First-principles data

Calculations on Al2IrO6 in P42/mnm with DFT (r2SCAN) yield a cell volume (Z = 2) of 170.5 Å³.
Calculations on Pd2Nb5Mo2N6 in P3m1 with r²SCAN+rVV10 yield a volume of the conventional unit cell (Z = 1) of 174.1 Å³.
Calculations on NaBiO2 in R-3m with SevenNet-0+D3(BJ) (machine-learned potential) yield a unit-cell volume (hexagonal axes, Z = 3) of 179.1 Å³.
Calculations on C2 Ca1 Mn1 O6 in P21/c with r²SCAN+U yield a cell volume of 229.8 Å³ and a number of formula units Z of 2.
With optB88-vdW, we obtain for TaW3Cu2 in Cmmm a unit cell volume (Z = 2) of 182.2 Å³ and a volume per atom of 15.18 Å³.
Calculations on the zinc titanium oxide Zn2TiO4 in R-3 with hybrid DFT (HSE06) yield a unit cell volume (hexagonal axes) of 1751 Å³ and a number of atoms in the cell of 126.
Calculations on S1 Se1 Ti1 in P63mc with r²SCAN+D3(BJ) yield a unit-cell volume (Z = 2) of 124.1 Å³.
With DFT (r2SCAN), we obtain for CrZr4O8 in P21212 a volume of the unit cell (Z = 4) of 608.9 Å³ and a volume per atom of 11.71 Å³.
Calculations on the potassium gold sulfide KAuS3 in C2/c with PET-OMat-S (machine-learned potential) yield a conventional cell volume of 581.2 Å³ and a number of atoms in the cell of 20.
With r²SCAN+rVV10, we obtain for Ge1 S2 Tl1 in Pnma a unit cell volume (Z = 8) of 811.8 Å³ and a volume per atom of 25.37 Å³.
With DFT-PBE, we obtain for Cd2 S1 Se1 in P3m1 a unit cell volume of 112.0 Å³ and a number of formula units Z of 1.
With DFT (LDA), we obtain for La2Ag4SnGa in R-3m a conventional cell volume (hexagonal axes) of 506.8 Å³ and a number of formula units Z of 3.
With DFT-PBE, we obtain for the praseodymium rhenium silicide PrRe4Si2 in Pnnm a cell volume V (Z = 2) of 233.4 Å³.
With DFT (r2SCAN), we obtain for ZrTi2Ni3PdAs4 in Pm a unit cell volume of 171.8 Å³ and a number of formula units Z of 1.
Calculations on Ag1 Au2 P1 S4 in I-42m with PET-OMat-S+D3(BJ) (machine-learned potential) yield a cell volume of 331.7 Å³ and a number of atoms in the cell of 16.
With r²SCAN+D4, we obtain for SrAgPO4 in Cmcm a unit cell volume (28 atoms) of 390.1 Å³ and a volume per atom of 13.93 Å³.
Calculations on AlGaAs2 in Cm with SevenNet-l3i5 (machine-learned potential) yield a conventional cell volume of 189.7 Å³ and a number of formula units Z of 2.
With DFT-PBEsol, we obtain for intermetallic Th2RuPdPb in Pmc21 a volume of the unit cell (Z = 2) of 229.6 Å³.
Calculations on gray As in R-3m with SevenNet-l3i5 (machine-learned potential) yield a cell volume (hexagonal axes, 6 atoms) of 140.6 Å³.
Calculations on the barium lanthanum copper sulfide BaLaCuS3 in Pnma with r²SCAN+rVV10 yield a volume of the unit cell (24 atoms) of 564.5 Å³.
Calculations on the rubidium mercury gallium fluoride RbHgGaF6 in P312 with DFT (r2SCAN) yield a unit cell volume (9 atoms) of 164.0 Å³.
With DFT (r2SCAN), we obtain for the magnesium cadmium zinc sulfide MgCdZnS3 in Cm a unit-cell volume of 269.0 Å³ and a number of formula units Z of 2.
Calculations on intermetallic Zr2CoAl3 in R-3m with DFT (r2SCAN) yield a cell volume V (hexagonal axes, 18 atoms) of 300.6 Å³.
Calculations on intermetallic Hf2TaMn3 in P63/mmc with DFT-PBEsol yield a volume of the unit cell (12 atoms) of 181.0 Å³.